Simulation summary

| compound | space group | system | theory | remark | result |
|---|---|---|---|---|---|
| RuTe2 | Pa-3 | Ru vacancy | r2SCAN with HSE06 band edges | further charges may be stable | spectral width of the emission at T = 300 K (h⁺ capture, initial q = +1) 0.19 eV |
| cuspidine (Ca4Si2O7F2) | - | Dy substitutional on Ca, on the 4e position, fractional coordinates 0.03, 0.08, 0.32 | r2SCAN with HSE06 band edges | - | spectral width of the emission at T = 300 K (h⁺ capture, initial q = 0) 0.70 eV |
| SrSi7P10 | P1 | Co substitutional on Sr | r2SCAN with HSE06 band edges | - | spectral width of the emission at T = 300 K (h⁺ capture, initial q = -1) 0.27 eV |
| Sr5V3O12F | P63/m | Mo on V's site | r2SCAN with HSE06 band edges | - | spectral width of the emission at T = 300 K (h⁺ capture, initial q = 0) 0.78 eV |
| NaZnPO4 | P21/c | Li on Zn's site | r2SCAN with HSE06 band edges | further charges may be stable | photoluminescence linewidth at 300 K for recombination of a conduction-band electron with the defect in charge state 0 0.84 eV |
| 2H-WSe2 | P6_3/mmc | missing Se atom | HSE | - | spectral width of the emission at T = 300 K (h⁺ capture, initial q = -1) 0.19 eV |
| ordered ZnTe0.5Se0.5 | I-42d | Te-on-Zn antisite defect | r2SCAN+rVV10 with HSE06 band edges | - | spectral width of the emission at T = 300 K (h⁺ capture, initial q = -1) 0.45 eV |
| molybdenite (MoS2) | P6_3/mmc | H substitutional on S | r2SCAN+rVV10 with HSE06 band edges | - | spectral width of the emission at T = 300 K (h⁺ capture, initial q = -1) 0.18 eV |
| α-Li5AlO4 | - | Fe substitutional on Li, on the 8c site with fractional coordinates (0.17, 0.62, 0.61) | r2SCAN with HSE06 band edges | - | spectral width of the emission at T = 300 K (h⁺ capture, initial q = 0) 0.78 eV |
| ScVO2(SeO3)2 | P2_1/c | N substitutional on O, on the 4e position, fractional coordinates 0.5, 0.57, 0.97 | r2SCAN with HSE06 band edges | - | photoluminescence linewidth at 300 K for recombination of a conduction-band electron with the defect in charge state 0 0.64 eV |
| rhombohedral DyOF | - | Mg substitutional on Dy | r2SCAN with HSE06 band edges | further charges may be stable | photoluminescence linewidth at 300 K for recombination of a conduction-band electron with the defect in charge state 0 0.70 eV |
| CaIn2S4 | Cccm | N substitutional on S, Wyckoff position 8l (0.21, 0.93, 0) | r2SCAN with HSE06 band edges | further charges may be stable | photoluminescence linewidth at 300 K for recombination of a conduction-band electron with the defect in charge state 0 0.57 eV |
| corundum (Al2O3) | - | Fe substitutional on Al | r2SCAN with HSE06 band edges | - | spectral width of the emission at T = 300 K (h⁺ capture, initial q = -1) 0.76 eV |
| Ba(PF6)F | P-1 | H at an interstitial site | r2SCAN with HSE06 band edges | - | spectral width of the emission at T = 300 K (h⁺ capture, initial q = -1) 1.03 eV |